Calculated properties

When Fe2CoNi in Pmmm is calculated with DFT-PBEsol, the unit-cell volume is 43.15 Å³ and the number of atoms in the cell is 4.
When Ti2WPtSi4 in Pm is calculated with DFT-PBE, the unit-cell volume (8 atoms) is 120.6 Å³ and the volume per atom is 15.08 Å³.
We ran rVV10 on Pb2Bi2STe4 in R3m and found that its unit-cell volume (hexagonal axes) is 944.7 Å³, its number of atoms in the cell is 27 and its volume per atom is 34.99 Å³.
When TiCuAl4 in Amm2 is calculated with rMS-RPBEl, the unit-cell volume (12 atoms) is 182.0 Å³.
When tetragonal BeSO4 in #82 is calculated with rVV10, the unit-cell volume (12 atoms) is 139.7 Å³.
When orthorhombic tantalum titanium silicide Ta5TiSi8 in #38 is calculated with DFT-PBEsol, the unit-cell volume is 417.0 Å³ and the number of formula units Z is 2.
We ran r²SCAN+SOC on tetragonal Zr4AgIn3 intermetallic in #123 and found that its unit-cell volume (Z = 1) is 170.8 Å³.
We ran DFT-PBEsol on Ta2NbCN2 in P-6m2 and found that its unit-cell volume is 65.08 Å³ and its number of formula units Z is 1.